Simulation summary

Task: estimate the r2SCAN result for the (10-12) surface of Ti2TlC [P63/mmc].
Answer: work function 3.35 eV

Task: estimate the r2SCAN result for the (10-11) surface of Hf2RhAl3 [R-3m] (ending in RhAl2 over Hf).
Answer: work function 4.52 eV

Q: What does r2SCAN give for the (110) surface of ThPd6Sn [Fm-3m]?
A: The work function is 3.88 eV.

Task: estimate the r2SCAN result for the (001) surface of Sr4V3O10 [I4/mmm] (ending in O over Sr).
Answer: work function 1.87 eV

Task: estimate the WC result for the Pt4Cu5 (0 0 1) surface [I4/mmm, #139] (5.7 Å film).
Answer: work function 5.19 eV

Task: estimate the r2SCAN+rVV10 result for the (0001) surface of Bi2SbTe3 [P-3m1] (ending in Te over Bi, Te, Bi, Te and Sb).
Answer: work function 4.51 eV

Task: estimate the SOGGA result for a (100)-cut slab of Zr4N5 (about 11 Å thick, with O for the outermost N).
Answer: work function 1.57 eV

Q: What does r2SCAN give for the IrPt4Pd3 (1 0 0) surface [I4/mmm, #139] (3.9 Å film)?
A: The work function is 5.44 eV.

Task: estimate the HISS result for the CaMnIrGe2 (1 0 0) surface [I-4m2, #119] (8.0 Å film).
Answer: work function 3.80 eV

Q: What does optB86b-vdW give for the SnSeTe (1 0 0) surface [C2/m, #12] (17.5 Å film)?
A: The work function is 5.24 eV.

Task: estimate the r2SCAN result for the CaErIr2 (1 0 3) surface [P4/mmm, #123].
Answer: work function 3.09 eV

Task: estimate the r2SCAN result for the (100) surface of HfZr3O [Pm-3m] (ending in HfZr over Zr2O).
Answer: work function 4.02 eV

Task: estimate the r2SCAN result for the NiRh2Bi6 (1 0 2) surface [Pnnm, #58] (no spin).
Answer: work function 4.35 eV

Task: estimate the r2SCAN result for a (001)-cut slab of Au2Al (about 11 Å thick, with Ag for the outermost Au).
Answer: work function 3.91 eV

Q: What does r2SCAN give for the ThOs2B2 (0 1 0) surface [Fddd, #70] (B-terminated, with ThOs2 beneath)?
A: The work function is 4.17 eV.

Q: What does optB88-vdW give for the BaCaAu2As2 (11-20) surface [P-3m1, #164] (8.9 Å film) (remark: doubtful)?
A: The work function is 3.60 eV.